Calculated properties

r2SCAN+rVV10 gives the (111) surface of Cs2TlAs7 (P212121) (remark: perhaps lowered by a distortion) an E_surf of 0.29 J/m^2.

r2SCAN predicts that Ni2AuGa2 (P4/mbm) has an interband ε_2 averaged over 800–2500 nm of 25.